Calculated properties

Crystal, Space group, Case, Theory, Remark, Result, lab value
monoclinic Bi3SbSe6, "P21/m, #11", "Se vacancy defect, Wyck. 2e, frac. coords [0.03, 0.25, 0.89]", r²SCAN+rVV10 with HSE06 band edges, further charges may be stable, (2+/0) CTL above the VBM 0.82 eV; (2+/0) CTL below the CBM 0.34 eV, -
monoclinic HfO2, -, La at the Hf position complexed with S at the O position, PBE0, the host may rearrange around La_Hf–S_O(+7); La_Hf–S_O(+7) may not be converged; La_Hf–S_O(+5) may not be converged; the host may rearrange around La_Hf–S_O(+5); a level of La_Hf–S_O may be missing, (7+/5+) CTL above the VBM 0.60 eV, -
trigonal BaCu2GeSe4, "P3121, #152", Sb at the Ge position, r²SCAN+rVV10 with HSE06 band edges, -, (+/0) CTL above the VBM 0.87 eV; (+/0) CTL below the CBM 0.80 eV; (0/-) CTL above the VBM 1.22 eV; (0/-) CTL below the CBM 0.45 eV, -
Nb2O2(Se2O5)(SeO3)2, Pc, interstitial O, DD-RSH-CAM, further charges may be stable, (0/2-) CTL above the VBM 3.31 eV; (0/2-) CTL below the CBM 1.58 eV, -
hexagonal CdTe, "P6422, #181", In at the Cd position, r²SCAN+rVV10 with HSE06 band edges, -, (+/0) CTL above the VBM 0.92 eV; (+/0) CTL below the CBM 0.00 eV, "CdTe (F-43m): defect level below the conduction band 0.01 eV (for In, donor, electrical measurements), defect level below the conduction band 14 meV (for In, donor, Cd site)"
rhombohedral IrF3, "R-3c, #167", O at the F position, r²SCAN with HSE06 band edges, -, (0/-) CTL above the VBM 2.37 eV; (0/-) CTL below the CBM 0.86 eV, -
2H-WSe2, P63/mmc, B on W's site, HSE06, further charges may be stable, (0/-) CTL above the VBM 0.62 eV; (0/-) CTL below the CBM 0.90 eV, -
SrGaTaO5, C2/c, "N on O's site, site 8f at 0.1 0.2 0.6", DD-RSH-CAM, -, (3+/2+) CTL above the VBM 2.20 eV; (3+/2+) CTL below the CBM 4.61 eV; (0/-) CTL above the VBM 3.16 eV; (0/-) CTL below the CBM 3.65 eV, -
MgAl2Se4, R-3m, Al vacancy, r²SCAN+rVV10 with HSE06 band edges, further charges may be stable, (+/-) CTL above the VBM 0.68 eV; (+/-) CTL below the CBM 1.40 eV; (-/2-) CTL above the VBM 1.01 eV; (-/2-) CTL below the CBM 1.07 eV; (2-/3-) CTL above the VBM 1.27 eV; (2-/3-) CTL below the CBM 0.81 eV, -
RbBe2P3O10, C2/c, "O vacancy, site 8f at 0.2 0.12 0.6", DD-RSH-CAM, further charges may be stable, (2+/0) CTL above the VBM 4.65 eV; (2+/0) CTL below the CBM 6.16 eV, -
Cs3IO5, Cmcm, "S on O's site, site 8g at 0.19 0.75 0.25", DD-RSH-CAM, -, (+/0) CTL above the VBM 3.53 eV; (+/0) CTL below the CBM 3.03 eV, -
scheelite-type CaMoO4, "I41/a, #88", antisite Mo on the Ca sublattice, HSE06, -, (+/0) CTL above the VBM 4.06 eV; (+/0) CTL below the CBM 1.01 eV; (0/-) CTL above the VBM 4.37 eV; (0/-) CTL below the CBM 0.69 eV, -
amorphous SnO2, -, "interstitial H, mean over sites", HSE06, this method failed its lab check; a learned potential made the glass; only 1 of 6 sites gave a value, (+/-) CTL above the VBM 2.93 eV; (+/-) CTL below the CBM -0.55 eV, -
orthorhombic Cu2HgSiSe2S2, "Fmm2, #42", F at the S position, r²SCAN with HSE06 band edges, -, (+/-) CTL above the VBM 1.09 eV; (+/-) CTL below the CBM 0.22 eV, -
defect chalcopyrite ZnAl2Se4, -, Se self-interstitial, HSE06, further charges may be stable, (2+/0) CTL above the VBM 0.88 eV; (2+/0) CTL below the CBM 2.42 eV; (0/2-) CTL above the VBM 2.91 eV; (0/2-) CTL below the CBM 0.39 eV, -
α-quartz SiO2, -, B at the Si position complexed with B at the Si position, r2SCAN, the host may rearrange around B_Si–B_Si(0), (0/-) CTL above the VBM 2.22 eV, -
orthorhombic SrMgF4, "Cmc21, #36", F self-interstitial, HSE06, -, (+/0) CTL above the VBM 0.89 eV; (+/0) CTL below the CBM 8.24 eV; (0/-) CTL above the VBM 2.31 eV; (0/-) CTL below the CBM 6.81 eV, -
tetragonal YAgTe2, "P-421m, #113", Zr at the Y position, r²SCAN+rVV10 with HSE06 band edges, -, (+/0) CTL above the VBM 0.77 eV; (+/0) CTL below the CBM 0.68 eV; (0/-) CTL above the VBM 1.38 eV; (0/-) CTL below the CBM 0.07 eV, -
monoclinic ZrO2, "P21/c, #14", Mg at the Zr position complexed with Mg at the Zr position, HSE06, the host may rearrange around Mg_Zr–Mg_Zr(-1), (-/2-) CTL above the VBM 1.65 eV; (-/2-) CTL below the CBM 3.56 eV, -
stannite Cu2ZnSiS4, I-42m, Cu on Zn's site, r²SCAN with HSE06 band edges, -, (0/-) CTL above the VBM 0.80 eV; (0/-) CTL below the CBM 1.74 eV, -
cubic NaYRuH6, "F-43m, #216", Ru vacancy defect, HSE06, -, (2+/0) CTL above the VBM 2.23 eV; (2+/0) CTL below the CBM 1.71 eV; (0/2-) CTL above the VBM 2.89 eV; (0/2-) CTL below the CBM 1.06 eV, -
β-ZnP2, "P21/c, #14", "C at the P position, Wyck. 4e, frac. coords [0.08, 0.74, 0.89]", r²SCAN with HSE06 band edges, -, (0/-) CTL above the VBM 0.25 eV; (0/-) CTL below the CBM 1.20 eV, -
tetragonal CsAgO, "I4/mmm, #139", O self-interstitial, r²SCAN+rVV10 with HSE06 band edges, further charges may be stable, (0/-) CTL above the VBM 1.10 eV; (0/-) CTL below the CBM 1.64 eV; (-/2-) CTL above the VBM 2.40 eV; (-/2-) CTL below the CBM 0.35 eV, -
alpha-ZnP2O6, C2/c, interstitial H, HSE06, -, (+/-) CTL above the VBM 4.84 eV; (+/-) CTL below the CBM 2.24 eV, -